Computed values

With DFT-r2SCAN, we obtain for ZrCoGe3 in Pbcm, orthorhombic an orbital-resolved DOS at EF for Zr 4d (eV⁻¹ per Zr atom) of 0.58, an orbital-resolved DOS at EF for Co 3d (eV⁻¹ per Co atom) of 0.79, an orbital-resolved DOS at EF for Ge 4s (eV⁻¹ per Ge atom) of 0.025 and an orbital-resolved DOS at EF for Ge 4p (eV⁻¹ per Ge atom) of 0.21.